ZnAl2Te4 [I-4] / Boltzmann equation in r2SCAN / share of the lattice thermal conductivity that is tunnelling between modes at 300 K by the Boltzmann equation in r2SCAN: 1.00 % / ratio of the best direction's lattice thermal conductivity to the worst's at 300 K by the Boltzmann equation in r2SCAN: 1.09 / lattice thermal conductivity in r2SCAN at 300 K in the worst direction: 6.00 W/(m K) / mean width of the phonons, as a share of their frequency, at 300 K by the Boltzmann equation in r2SCAN: 0.70 % / mean lattice thermal conductivity at 300 K by the Boltzmann equation in r2SCAN: 6.19 W/(m K)
TiFeCoGe [#216] / r²SCAN / unscreened plasma energy of free electrons: 3.61 eV / lowest plasmon: 20.64 eV / sunlight absorbed by an opaque piece: 50 % / daylight through a 10 nm film: 20 % / mean interband ε2 from 800 to 2500 nm: 16
clinopyroxene CaCoSi2O6 / GW (G0W0@r2SCAN) / calculated band gap: 4.41 eV
Ni2Be3Si [#164] / PBEsol / shear modulus: 79 GPa / Young's modulus: 208 GPa
MgAl2Te4 [#121] / r2SCAN+rVV10 / formation energy: -0.67 eV/atom
AlZrBr7 [#7] / r2SCAN+rVV10 / nearest neighbours (Al–Br): 2.24 Å / nearest neighbours (Zr–Br): 2.47 Å
Hf2NbVGe2 [#71] / r²SCAN / mean Bader charge (Hf): 1.36 e / mean Bader charge (Nb): 0.34 e / mean Bader charge (V): 0.51 e / mean Bader charge (Ge): -1.78 e
Ni2CuZn [Cm] / r²SCAN / states at the Fermi level per eV per atom of its element (Ni 3d): 0.91 / states at the Fermi level per eV per atom of its element (Cu 3d): 0.15 / states at the Fermi level per eV per atom of its element (Zn 3d): 0.010
C18H28N2O9 [#5] / r2SCAN+rVV10 / field gradient Vzz (N): 2.37 ×10²¹ V/m² / field gradient's asymmetry (N): 0.21 / quadrupole coupling size (N): 1.17 MHz / highest NQR line (N): 0.939 MHz
Cs2MnP2Se6 [#14] / r2SCAN+rVV10 / distance to the next valence band of its spin: 0.00 eV
Rb2ThSnS4 [#10], strontium substitutional on rubidium (site 2 of 2), 1 in every 8 substituted / PBEsol / substitution energy: -0.07 eV
amorphous Co54Zr20Fe19B7 / r²SCAN (remark: a learned potential made the glass) / density: 7.85 g/cm³
BaSi4O9 [#150], aluminum substitutional on silicon, Wyckoff position 1a (0, 0, 0) / HSE06 (remark: further charges may be stable) / transition level above valence band (+1/-1): 0.87 eV / transition level below conduction band (+1/-1): 5.59 eV
Ba4HfO6 [#167] / HSE06 / calculated band gap: 4.51 eV
jadeite (NaAlSi2O6), (11-1)-oriented surface, NaO termination above SiO, from the bulk band edges / HSE06 / surface ionization energy: 8.44 eV
CsRbSn2O3 [#166] / LDA (remark: doubtful: it includes the strain energy of another functional's geometry) / formation energy: -1.62 eV/atom